Calculations on the (001) surface of YIrSi2 (Immm) (ending in YSi2 over 2 Ir) with DFT-r2SCAN yield a surface relaxation Δz of the outer Si atoms (relative to the slab center, outward positive) of -0.28 Å and a surface relaxation Δz of the outer Y atoms (relative to the slab center, outward positive) of -0.05 Å.
Calculations on a L21 InHfPd2(1 0 0) slab (terminated by a half layer of Pd, with HfIn beneath) with DFT-r2SCAN yield a surface relaxation Δz of the outer Pd atoms (relative to the slab center, outward positive) of -0.15 Å.
Calculations on an AlCsBr4(0 0 1) slab (No. 62) (Br-terminated, with Br and CsBr2 beneath) with r2SCAN+rVV10 yield a surface relaxation Δz of the outer Br atoms (relative to the slab center, outward positive) of 0.11 Å.
Calculations on the (010) surface of Cu3Mo2O9 (P-1) (ending in O over O and Mo) with DFT-r2SCAN yield a surface relaxation Δz of the outer O atoms (relative to the slab center, outward positive) of -0.04 Å.
With r2SCAN+rVV10, we obtain for an In2Te(0 1 0) slab (No. 63) (Te-terminated, with In beneath) a surface relaxation Δz of the outer Te atoms (relative to the slab center, outward positive) of 0.12 Å.
With r2SCAN+rVV10, we obtain for a Sb2Se3(1 0 0) slab (No. 43) (Sb-terminated, with Se beneath) a surface relaxation Δz of the outer Sb atoms (relative to the slab center, outward positive) of -0.01 Å.
With r2SCAN+rVV10, we obtain for the (0001) surface of C18H6Ca3O12 (R-3) (ending in Ca over 3 O) a surface relaxation Δz of the outer Ca atoms (relative to the slab center, outward positive) of -1.67 Å.
Calculations on the (001) surface of Ta2NbC3 (Immm) (ending in half a plane of NbC over TaC) with DFT-r2SCAN yield a surface relaxation Δz of the outer Nb atoms (relative to the slab center, outward positive) of -0.27 Å and a surface relaxation Δz of the outer C atoms (relative to the slab center, outward positive) of -0.07 Å.
Calculations on an IrCoHfSc(1 0 0) slab (No. 216) (terminated by a half layer of CoIr, with ScHf beneath) with DFT-r2SCAN yield a surface relaxation Δz of the outer Co atoms (relative to the slab center, outward positive) of -0.32 Å and a surface relaxation Δz of the outer Ir atoms (relative to the slab center, outward positive) of -0.31 Å.
Calculations on an ordered K0.75Li0.25Si(0 0 1) slab (No. 62) (terminated by 2 K, with KSi beneath) with DFT-r2SCAN yield a surface relaxation Δz of the outer K atoms (relative to the slab center, outward positive) of -0.06 Å.
Calculations on the (0001) surface of Y2PTe (P63/mmc) (ending in half a plane of Te over Y) with r2SCAN+rVV10 yield a surface relaxation Δz of the outer Te atoms (relative to the slab center, outward positive) of -0.06 Å.
Calculations on a hexagonal ErSi2(0001) slab (terminated by a half layer of Si, with Er beneath) with DFT-r2SCAN yield a surface relaxation Δz of the outer Si atoms (relative to the slab center, outward positive) of -0.15 Å.
Calculations on a C8H4O4Sn(1 0 -1) slab (No. 5) (O-terminated, with HO beneath) with r2SCAN+rVV10 yield a surface relaxation Δz of the outer O atoms (relative to the slab center, outward positive) of -0.20 Å.
With DFT-r2SCAN, we obtain for a CoY2(2 0 -1) slab (No. 12) (Y-terminated, with Y and Co beneath) a surface relaxation Δz of the outer Y atoms (relative to the slab center, outward positive) of -0.06 Å.
With r2SCAN+U, we obtain for a NiBaO2(0 1 0) slab (No. 63) (Ba-terminated, with 2 O beneath) a surface relaxation Δz of the outer Ba atoms (relative to the slab center, outward positive) of -0.14 Å.
Calculations on the (100) surface of Pt5AlP (P4/mmm) (ending in half a plane of Pt2Al over Pt3P) with DFT-r2SCAN yield a surface relaxation Δz of the outer Pt atoms (relative to the slab center, outward positive) of -0.12 Å and a surface relaxation Δz of the outer Al atoms (relative to the slab center, outward positive) of -0.19 Å.
Calculations on a Ge3O4(1 1 0) slab (No. 55) (Ge-terminated, with O beneath) with DFT-r2SCAN yield a surface relaxation Δz of the outer Ge atoms (relative to the slab center, outward positive) of -0.77 Å.
With DFT-r2SCAN, we obtain for a BeNaB3O6(0 1 0) slab (No. 33) (O-terminated, with Be beneath) a surface relaxation Δz of the outer O atoms (relative to the slab center, outward positive) of -0.50 Å.
With DFT-r2SCAN, we obtain for a WMgCa2O6(1 0 -1) slab (No. 14) (O-terminated, with O beneath) a surface relaxation Δz of the outer O atoms (relative to the slab center, outward positive) of -0.05 Å.
With DFT-r2SCAN, we obtain for a (0 1 0) slab of lithiowodginite (Ta3LiO8) (terminated by 2 O, with 2 O and 2 Ta beneath) a surface relaxation Δz of the outer O atoms (relative to the slab center, outward positive) of 0.61 Å.
With r2SCAN+rVV10, we obtain for a BiIn2(11-20) slab (No. 194) (BiIn2-terminated, with BiIn2 beneath) a surface relaxation Δz of the outer In atoms (relative to the slab center, outward positive) of -0.03 Å and a surface relaxation Δz of the outer Bi atoms (relative to the slab center, outward positive) of -0.05 Å.
Calculations on an Y6P5Se(1 0 -1) slab (No. 12) (Y6P5Se-terminated, with Y6P5Se beneath) with DFT-r2SCAN yield a surface relaxation Δz of the outer Y atoms (relative to the slab center, outward positive) of -0.12 Å, a surface relaxation Δz of the outer P atoms (relative to the slab center, outward positive) of 0.05 Å and a surface relaxation Δz of the outer Se atoms (relative to the slab center, outward positive) of 0.15 Å.
With DFT-r2SCAN, we obtain for a Hf3O3N2(0 1 0) slab (No. 8) (Hf3O3N2-terminated, with Hf3O3N2 beneath) a surface relaxation Δz of the outer N atoms (relative to the slab center, outward positive) of -0.01 Å.
Calculations on the (110) surface of La2InGe2 (P4/mbm) (ending in half a plane of In over La) with DFT-r2SCAN yield a surface relaxation Δz of the outer In atoms (relative to the slab center, outward positive) of -0.35 Å.